Simulation summary

We ran PBEsol on monoclinic Na2ScTiO4 (space group P2/m, #10) and found that its cell volume (8 atoms) is 88.60 Å³. When orthorhombic Sr4PdPb (space group Pmn2_1, #31) is calculated with PET-MAD-S 1.6 (machine-learned potential), the cell volume is 431.1 Å³ and the number of formula units Z is 2. We ran revTPSS on monoclinic Rb2Zn3(SeO3)4 (space group P2_1/c, #14) and found that its cell volume is 1562 Å³ and its number of formula units Z is 4. When hexagonal Ca3ZnO4 (space group P-6m2, #187) is calculated with r2SCAN, the cell volume (8 atoms) is 122.7 Å³. We ran CHGNet 0.3.0+D3(BJ) (machine-learned potential) on rhombohedral silver cobalt oxide (space group R-3m, #166) and found that its cell volume (hexagonal axes, 12 atoms) is 132.6 Å³. We ran r2SCAN+rVV10 on tetragonal LaOs2Zn2C (space group P4/mmm, #123) and found that its cell volume is 94.62 Å³ and its number of formula units Z is 1. When rhombohedral Cd2STe (space group R3m, #160) is calculated with Stillinger-Weber (force field), the cell volume (hexagonal axes) is 699.0 Å³, the number of formula units Z is 6 and the volume per atom is 29.13 Å³. We ran r2SCAN on cubic Sc6Ga2O (space group Fm-3m, #225) and found that its cell volume is 670.7 Å³, its number of formula units Z is 4 and its volume per atom is 18.63 Å³. We ran HSE06 on rhombohedral In3GaN4 (space group R-3m, #166) and found that its cell volume (hexagonal axes) is 280.5 Å³ and its number of formula units Z is 3. We ran LDA on RhPt2Zn (space group Cmmm) and found that its cell volume (Z = 2) is 110.6 Å³. When orthorhombic Na2AuP (space group Cmcm, #63) is calculated with PBE, the cell volume is 353.3 Å³ and the number of formula units Z is 4. We ran PBEsol on ZrTiNbN3 (space group C2) and found that its cell volume is 126.8 Å³ and its number of formula units Z is 2. When ScMoV4 (space group F-43m) is calculated with optB88-vdW, the cell volume is 363.4 Å³, the number of formula units Z is 4 and the volume per atom is 15.14 Å³. We ran r2SCAN on monoclinic SrAu3Si2 (space group C2/m, #12) and found that its cell volume (Z = 4) is 483.5 Å³ and its volume per atom is 20.15 Å³. We ran optPBE-vdW on trigonal CaAu2Te2 (space group P-3m1, #164) and found that its cell volume (5 atoms) is 148.8 Å³. When tetragonal Ti33N38 (space group P4/mmm, #123) is calculated with r2SCAN, the cell volume is 778.2 Å³ and the number of formula units Z is 1. We ran r2SCAN+rVV10 on Cd4BeTe5 (space group I-4) and found that its cell volume (20 atoms) is 634.8 Å³. When cubic Lu8CNO6 (space group Fm-3m, #225) is calculated with MACE-MPA-0 (machine-learned potential), the cell volume (Z = 4) is 845.1 Å³ and the volume per atom is 13.21 Å³. When triclinic Te2I2Br2 (space group P1, #1) is calculated with r2SCAN+rVV10, the cell volume is 222.8 Å³ and the number of formula units Z is 1. We ran PBE on monoclinic hafnium disulfide (space group P2_1/c, #14) and found that its cell volume is 244.2 Å³ and its number of atoms in the cell is 12. We ran r2SCAN+rVV10 on monoclinic Y6C2N (space group C2/m, #12) and found that its cell volume (Z = 2) is 398.5 Å³. We ran PBE on Al6As4BiSb (space group C222) and found that its cell volume is 634.2 Å³ and its number of formula units Z is 2. We ran PBEsol on orthorhombic BaAgGe3 (space group Fmm2, #42) and found that its cell volume (20 atoms) is 444.7 Å³. We ran r2SCAN on GaAl5N5Sb (space group R3) and found that its cell volume (hexagonal axes) is 462.4 Å³ and its number of atoms in the cell is 36. When cubic NpN2 (space group Fm-3m, #225) is calculated with PBEsol, the cell volume (Z = 4) is 137.8 Å³ and the volume per atom is 11.48 Å³. When Sr2Pt6Si (space group C2/m) is calculated with r2SCAN, the cell volume is 334.8 Å³, the number of formula units Z is 2 and the volume per atom is 18.60 Å³. When trigonal TiRe3S5Te3 (space group P3m1, #156) is calculated with r2SCAN+D3(BJ), the cell volume is 246.9 Å³, the number of atoms in the cell is 12 and the volume per atom is 20.57 Å³. We ran r2SCAN+rVV10 on cubic IrZnAl2 (space group Fm-3m, #225) and found that its cell volume is 220.5 Å³, its number of atoms in the cell is 16 and its volume per atom is 13.78 Å³. When rhombohedral Cd2Mg2ZnSe5 (space group R3m, #160) is calculated with LDA, the cell volume (hexagonal axes, 30 atoms) is 773.2 Å³. When Ti4Ru3Cu (space group Fmmm) is calculated with r2SCAN, the cell volume is 924.3 Å³ and the number of atoms in the cell is 64. When rhombohedral La6CmO12 (space group R-3, #148) is calculated with r2SCAN, the cell volume (hexagonal axes, 57 atoms) is 946.2 Å³. When BaSrSc4S4Se4 (space group C222) is calculated with PET-OMAD-S (machine-learned potential), the cell volume (28 atoms) is 775.6 Å³ and the volume per atom is 27.70 Å³.